Formula & Symmetry & Case & Functional & Remark & Result \\
\hline
baddeleyite (zirconium(IV) oxide) & - & niobium–gallium complex ($\mathrm{Nb_{Zr}}$–$\mathrm{Ga_{Zr}}$) & DFT-HSE06 & the host may rearrange around Ga_Zr–Nb_Zr(+2); shallow levels aren't counted & most positive stable net charge 2 e \\
α-Al2O3 & R-3c & vacancy of Al next to interstitial H & DFT-HSE06 & the host may rearrange around v_Al–H_i(+2); shallow levels aren't counted & most positive stable net charge 2 e \\
cubic Sc2O3 & Ia-3 & Zr on Sc's site next to a vacancy of O & DFT-HSE06 & shallow levels aren't counted & most positive stable net charge 3 e; most negative stable charge state -2 e \\